DFT results

At the r2SCAN level, HgZnF6 in P-1 shows a nearest neighbours (Zn–F) of 1.83 Å and a nearest neighbours (Hg–F) of 1.99 Å.

At the r2SCAN level, Sr$_{2}$IrPt$_{3}$Si$_{4}$ in P$\bar{4}$m2 shows a nearest neighbours (Pt–Si) of 2.45 Å, a nearest neighbours (Ir–Si) of 2.48 Å and a nearest neighbours (Sr–Pt) of 3.21 Å.

At the r2SCAN level, V$_{7}$Mo$_{3}$Cr$_{2}$ in I4/mmm shows a nearest neighbours (V–Cr) of 2.57 Å, a nearest neighbours (V–Mo) of 2.59 Å and a nearest neighbours (V–V) of 2.63 Å.

According to r2SCAN+U, Ti$_{2}$Sn(PO$_{4}$)$_{3}$ in R$\bar{3}$c has a nearest neighbours (P–O) of 1.53 Å, a nearest neighbours (Ti–O) of 1.93 Å and a nearest neighbours (Sn–O) of 2.52 Å.

According to r2SCAN, Mg3Rh2Al7 in C2/c has a nearest neighbours (Rh–Al) of 2.44 Å and a nearest neighbours (Mg–Rh) of 2.64 Å.

At the r2SCAN level, Pd$_{8}$Ge$_{2}$Bi in C2/m shows a nearest neighbours (Pd–Ge) of 2.46 Å and a nearest neighbours (Pd–Bi) of 2.78 Å.

At the r2SCAN level, Y$_{3}$GeO$_{7}$ in C222$_{1}$ shows a nearest neighbours (Ge–O) of 1.87 Å and a nearest neighbours (Y–O) of 2.18 Å.

According to r2SCAN+U, CdInNpCl$_{6}$ in P$\bar{3}$1c has a nearest neighbours (Cd–Cl) of 2.65 Å, a nearest neighbours (Np–Cl) of 2.77 Å and a nearest neighbours (In–Cl) of 3.20 Å.

According to r2SCAN, Co$_{5}$Ni$_{6}$Pt in Cmmm has a nearest neighbours (Co–Co) of 2.34 Å, a nearest neighbours (Ni–Ni) of 2.44 Å, a nearest neighbours (Co–Ni) of 2.47 Å and a nearest neighbours (Co–Pt) of 2.54 Å.

According to r2SCAN+rVV10, Cs$_{4}$Na$_{2}$BiP in P$\bar{6}$m2 has a nearest neighbours (Na–Bi) of 3.24 Å, a nearest neighbours (Na–P) of 3.24 Å, a nearest neighbours (Cs–Na) of 3.74 Å and a nearest neighbours (Cs–Cs) of 3.75 Å.

At the r2SCAN level, ZrTiC$_{2}$ in R$\bar{3}$m shows a nearest neighbours (Ti–C) of 2.22 Å and a nearest neighbours (Zr–C) of 2.31 Å.

At the r2SCAN level, SrEu$_{2}$(AsO$_{4}$)$_{2}$ in R$\bar{3}$m shows a nearest neighbours (As–O) of 1.68 Å, a nearest neighbours (Eu–O) of 2.40 Å and a nearest neighbours (Sr–O) of 2.60 Å.

According to r2SCAN+rVV10, sodium aluminum bromide in Pnma has a nearest neighbours (Al–Br) of 2.29 Å and a nearest neighbours (Na–Br) of 2.92 Å.

According to r2SCAN, Zr$_{2}$RhAl$_{3}$ in R$\bar{3}$m has a nearest neighbours (Rh–Al) of 2.60 Å and a nearest neighbours (Zr–Al) of 3.01 Å.

According to r2SCAN, AuZr$_{2}$S$_{4}$ in Fd$\bar{3}$m has a nearest neighbours (Au–S) of 2.45 Å and a nearest neighbours (Zr–S) of 2.59 Å.

At the r2SCAN level, Ba$_{3}$AgBiO$_{6}$ in R$\bar{3}$c shows a nearest neighbours (Bi–O) of 2.13 Å, a nearest neighbours (Ag–O) of 2.55 Å and a nearest neighbours (Ba–O) of 2.66 Å.